Crystal & Space group & Theory & Result \\
\hline
orthorhombic Gd3Pd4Si4 & Immm, no. 71 & r2SCAN meta-GGA & unit-cell volume (22 atoms) 415.8 Å³ \\
NbTiSi4 & C2/m & SG4 & unit-cell volume 169.4 Å³; number of atoms in the cell 12 \\
tetragonal Cu2TlSe2 & I4/mmm, no. 139 & DFT-LDA & unit-cell volume (10 atoms) 193.4 Å³ \\
rhombohedral InSc2AlO6 & R3, no. 146 & DFT (PBEsol) & unit-cell volume (hexagonal axes) 329.9 Å³; number of atoms in the cell 30 \\
CuIn3Sb2Te2 & P-4m2 & HSE06 hybrid DFT & unit-cell volume (8 atoms) 262.8 Å³ \\
Ti2CdC & P63/mmc & r2SCAN meta-GGA & unit-cell volume (Z = 2) 119.4 Å³ \\
tetragonal Rb2CaMgBi2 & P-4m2, no. 115 & r2SCAN meta-GGA & unit-cell volume (6 atoms) 235.8 Å³ \\
tetragonal Sc6Pd2GaSn3 & I4mm, no. 107 & HSE06 hybrid DFT & unit-cell volume (Z = 2) 495.8 Å³; volume per atom 20.66 Å³ \\
L12 MnNi3 & Pm-3m & r2SCAN meta-GGA & unit-cell volume 44.68 Å³; number of atoms in the cell 4 \\
CsCeCr2O8 & C2/m & r2SCAN+U & unit-cell volume (24 atoms) 484.8 Å³ \\
orthorhombic TaBe & Cmcm, no. 63 & r2SCAN meta-GGA & unit-cell volume (8 atoms) 104.3 Å³; volume per atom 13.04 Å³ \\
rhombohedral Sc2ZrCu9 & R-3m, no. 166 & r2SCAN meta-GGA & unit-cell volume (hexagonal axes) 508.0 Å³; number of atoms in the cell 36 \\